Within r²SCAN, MnAl₂Se₃S in P1 is found to have an E_hull of 3 meV per atom, a cohesive energy per atom of 4.06 eV/atom and a ρ_calc of 3.69 g/cm³.

Within r2SCAN+U, Ba₂CuF₆ in Cmce is found to have an E_hull of 0.0 meV per atom and a ρ_calc of 5.51 g/cm³.

Li₄CePu₃S₈ in R3̄m was studied in r²SCAN, where its E_hull equals 16 meV per atom, its cohesive energy per atom equals 4.67 eV/atom, its ρ_calc equals 5.51 g/cm³ and its formation energy E_f calculated with spin–orbit coupling (SOC) equals -1.933 eV/atom.

Within r²SCAN, GdCu₂InO₄ in P3̄m1 is found to have an E_hull of 58 meV per atom, a cohesive energy per atom of 5.08 eV/atom and a ρ_calc of 6.46 g/cm³.